Calculated properties

1. Cu4 P3 Y1 [P4/nmm]: r2SCAN rms Fermi velocity 5.88 10⁵ m/s, Drude plasma frequency for E ∥ a 3.08 eV, b-axis plasma energy ħω_p 3.08 eV, plasma frequency for light polarized along c 2.66 eV
2. Co1 Ga3 Sc1 [Pnma]: r2SCAN rms Fermi velocity 3.90 10⁵ m/s, Drude plasma frequency for E ∥ a 2.17 eV, b-axis plasma energy ħω_p 4.18 eV, plasma frequency for light polarized along c 2.65 eV
3. Ga1 Ir1 Ti6 [Pm-3]: a sum over the Fermi surface (r2SCAN on LDA's structure, without spin-orbit coupling) rms Fermi velocity 1.99 10⁵ m/s, resistivity–mean free path product 10.5 10⁻¹⁶ Ω m², (ρλ)_min (best transport axis) 10.5 10⁻¹⁶ Ω m², resistivity × electron MFP, worst axis 10.5 10⁻¹⁶ Ω m², spin polarization P of the electric current (P < 0 for minority spin) 0.00 %
4. Cu1 Rh4 Sc3 [R-3m]: r2SCAN rms Fermi velocity 4.80 10⁵ m/s, Drude plasma frequency for E ∥ a 4.14 eV, b-axis plasma energy ħω_p 4.14 eV, plasma frequency for light polarized along c 3.88 eV